- NaGe$_3$ (space group Pm-3m): PET-OMAD-S (machine-learned potential) frequency of the lowest Γ-point optical mode (negative values denote imaginary frequencies) -91.60 cm^-1
- ordered Mg$_{0.6}$Zn$_{0.4}$O (space group R-3m), neutral vacancy on the Zn sublattice, 40-atom supercell, elemental reference states: MACE-MPA-0 (machine-learned potential) E$_f$ 3.07 eV
- WC-type niobium(III) nitride, uniaxial strain ∥ [11-20]: +1%: r2SCAN DOS near E$_F$ (about ±0.2 eV) 0.083 states/eV per atom, strain energy 1.658 meV per atom, uniaxial stress σ (positive in tension) 4.935 GPa
- Na2BeSi5O12 (space group C2): HSE06 calculated bandgap 7.24 eV
- Rb$_2$Te$_2$ (space group Immm): r²SCAN+rVV10 crystallographic density D$_x$ 3.88 g/cm3, energy above the lowest-energy combination of other phases 79 meV per atom, energy of cohesion 2.62 eV per atom
- zinc-blende BP (space group F-43m), +3% biaxial strain in the (001) plane, other dimensions held: PBEsol frequency of the lowest Γ-point optical mode (negative values denote imaginary frequencies) 761.6 cm^-1, one-third of the trace of the high-frequency dielectric tensor 9.367, n$_∞$ (orientational average) 3.061, extraordinary minus ordinary refractive index -0.076 [experiment: unstrained BP (F-43m): refractive index 3.3 (at 496 nm, 298 K, Brewster angle); unstrained BP (zincblende, F-43m): electronic permittivity 8.6]
- NiSb2O4 (space group P42/mbc): r2SCAN enthalpy of formation -1.36 eV per atom
- TlAg2EuTe4 (space group P4mm): r²SCAN+rVV10 crystallographic density D$_x$ 7.86 g/cm3, energy above the lowest-energy combination of other phases -16 meV per atom, energy of cohesion 3.27 eV per atom, total density of states (TDOS) at E$_F$ 0.56 per eV per atom